Computed values

Compound, Space group, Method, Average volume per atom [Å³ per atom]
Nb5Cr3Se20, P1, r2SCAN+rVV10, 22.0